Computed values

Formula & Space group & Method & Result \\
\hline
Mg5Al(OH)13·4H2O & P1 & r2SCAN+rVV10 & mh* along a 0.94 m0 \\
KEu(SO4)2·H2O & P21/c & r²SCAN & hole mass 2° off the c-axis 12 m0; m*h,b 12 m0; effective mass of holes at 2° to the bc-plane normal 48 m0 \\
BaRh(SO4)2 & P-1, triclinic & r²SCAN & hole effective mass at 3° from the a axis 4.5 m0; effective hole mass at 4 degrees from the direction perpendicular to the a–c plane 45 m0 \\
C16H10BrFO & P-1 & r2SCAN+rVV10 & hole effective mass at 3° from [101] 4.2 m0; hole effective mass at 3° from [110] 27 m0; hole effective mass at 22° from [1−1−1] 39 m0 \\
Ag2ZnF8 & P21/c & r²SCAN & m*h,b 1.9 m0; hole effective mass at 12° from the a axis 10 m0; effective mass of holes at 12° to the ab-plane normal 40 m0 \\
Eu6TeO12 & R-3, rhombohedral & r²SCAN & hole effective mass in the ab plane 14 m0; c-axis hole effective mass 3.0 m0 \\
LiSeH·H2O & C2/m, monoclinic & r2SCAN+rVV10 & effective mass of holes at 24° to the ab-plane normal 0.88 m0; hole effective mass at 3° from [10−1] 1.5 m0; m*h,b 3.9 m0 \\
Li2AlO(BO3) & P21/c & r²SCAN & mh* along a 4.9 m0; m*h,b 5.6 m0 \\
dipotassium tetraborate & P-1, triclinic & r²SCAN & effective mass of holes at 22° to the bc-plane normal 6.6 m0; effective hole mass along a direction 18 degrees from the crystallographic b axis 15 m0 \\
Tl2CoCl4 & P21/m, monoclinic & r2SCAN+U+rVV10 & hole effective mass at 2° from the a axis 1.5 m0; effective mass of holes at 2° to the ab-plane normal 16 m0; m*h,b 27 m0 \\
Ca2ScRuO6 & P21/c, monoclinic & r²SCAN & m*h,b 2.3 m0; hole effective mass at 6° from the a axis 2.4 m0; effective mass of holes at 6° to the ab-plane normal 14 m0 \\
Mg3Te2Se & Cc, monoclinic & r2SCAN+rVV10 & effective mass of holes at 3° to the ab-plane normal 0.58 m0; hole effective mass at 3° from the a axis 1.9 m0; m*h,b 3.9 m0 \\
CsAgCdBr4 & P21/m, monoclinic & r2SCAN+rVV10 & m*h,b 0.54 m0; hole mass 2° off the c-axis 32 m0 \\